Calculated properties

ilmenite MgTiO3 was studied in rigid-ion Morse (force field), where its conventional cell volume (hexagonal axes) equals 317.0 Å³, its number of atoms in the cell equals 30 and its volume per atom equals 10.57 Å³. HfNb3O8 in C2/m was studied in DFT (PBE), where its unit-cell volume (24 atoms) equals 292.9 Å³ and its volume per atom equals 12.20 Å³. TaV3Cu2 in Amm2 was studied in r2SCAN meta-GGA, where its unit cell volume equals 162.7 Å³ and its number of formula units Z equals 2. Within HSE06 hybrid DFT, Ga4NP2Sb in Pmm2 is found to have a unit cell volume of 156.6 Å³ and a number of atoms in the cell of 8. Within GFN1-xTB (tight binding), SnSi11 in P-4m2 is found to have a cell volume (Z = 1) of 272.3 Å³. Sc3AuGa3Ge2 in P-62m was studied in SG4, where its volume of the conventional unit cell equals 159.0 Å³ and its number of atoms in the cell equals 9. Within rev-vdW-DF2, ordered GeS0.5Se0.5 in P21/m is found to have a unit cell volume of 177.4 Å³, a number of atoms in the cell of 8 and a volume per atom of 22.17 Å³. WMo in Cmmm was studied in SCAN, where its unit-cell volume equals 62.30 Å³ and its number of formula units Z equals 2. NaLiAu2Ge2 in Imm2 was studied in DFT (PBEsol), where its unit cell volume equals 225.0 Å³ and its number of formula units Z equals 2. Within r2SCAN meta-GGA, PdBi3 in R-3m is found to have a unit cell volume (hexagonal axes, Z = 6) of 717.4 Å³. Within DFT (PBEsol), SrAg2SnSe4 in I-42m is found to have a cell volume V (Z = 2) of 415.5 Å³. Cs2Ta3W3Te4S8 in Pmm2 was studied in r2SCAN meta-GGA, where its cell volume equals 551.4 Å³ and its number of formula units Z equals 1. Within r2SCAN meta-GGA, Tl2Se in P-3m1 is found to have a unit-cell volume (Z = 1) of 99.77 Å³. La2Pd2AlGa3Ge2 in C2 was studied in DFT (PBEsol) (remark: doubtful: it relaxed to a cell whose proportions differ from the given one's by over 8%), where its conventional cell volume equals 384.7 Å³ and its number of formula units Z equals 2. Within r2SCAN meta-GGA, Zr2V4Si3C3 in C2/c is found to have a volume of the conventional unit cell of 593.3 Å³, a number of atoms in the cell of 48 and a volume per atom of 12.36 Å³. Sr3LaY3O9 in R3 was studied in MACE-MPA-0+D3(BJ) (machine-learned potential), where its cell volume (hexagonal axes, 48 atoms) equals 806.8 Å³.